Simulation summary

1. orthorhombic Ca₃Co₂O₇ (Cmc2₁, orthorhombic): r2SCAN+U mass density 4.46 g/cm³, energy above the lowest-energy combination of other phases 83 meV/atom
2. ZnO, Br migration by the interstitial mechanism, wurtzite, charge -1: RPA+ on HSE06's orbitals (remark: this method missed its lab check) 3D migration barrier 0.86 eV
3. monoclinic P₂N₆H₁₀S (P2₁/c, monoclinic), silicon-on-nitrogen substitution (Si_{N}), Wyckoff position 4e at (0.01, 0.56, 0.24): r2SCAN+rVV10 with HSE06 band edges zero-phonon line for electron capture in charge state 0 2.95 eV, dFC (electron capture, initial charge state 0) 1.68 eV, emission maximum assuming radiative electron capture by a center of charge 0 1.27 eV, luminescence band width at 300 K for capture of an electron by the defect with charge 0 0.84 eV
4. monoclinic BiSbAlS₄I (Cm, monoclinic): rVV10 lowest q = 0 optical phonon frequency ν_opt (minus sign if imaginary) 42.52 cm^-1
5. monoclinic Sb₆O₁₃ (P2₁/m, monoclinic): r²SCAN electron effective mass at 12° from [101] 0.52 mₑ, b-axis electron effective mass 0.57 mₑ, electron effective mass at 7° from [101̄] 0.68 mₑ
6. tetragonal Sc₂Zn₂In (P4/mbm, tetragonal): r²SCAN number of electrons in occupied 5p states per In atom 3.0, EF-referenced center of mass of the occupied In 5p partial DOS -2.65 eV
7. orthorhombic Sc₃AlTe₆ (Cmc2₁, orthorhombic): r²SCAN r2SCAN band gap before spin-orbit correction 0.93 eV
8. rhombohedral Sc₆TeO₁₂ (R3̄, rhombohedral): HSE calculated E_gap 5.57 eV
9. orthorhombic black phosphorus, applied [100]–[001] shear of +1.5%: r2SCAN+D3(BJ) density of states N(E) averaged over approximately EF ± 0.2 eV 0.015 states/eV per atom, E(ε) − E(0) 0.886 meV/atom, shearing stress 0.973 GPa
10. trigonal CsFeMo₂O₈ (P3̄m1, trigonal): r2SCAN+U and HSE06 (remark: has imaginary modes) electronic part of the relative permittivity (εel) 3.15, index of refraction 1.78, optical birefringence 0.105, sub-bandgap reflectance 0.078, electronic polarisability 22.7 Å³ per formula unit, largest ωLO among the polar modes 971 cm^-1
11. orthorhombic Ti₂NbP (Cmcm, orthorhombic): r²SCAN heat of formation -0.89 eV per atom
12. (111̄)-oriented monoclinic LaCO surface (C2/m, monoclinic), O termination above C: r²SCAN occupied surface-state energy relative to the VBM 0.17 eV, mean in-plane tensile surface stress 0.8 N/m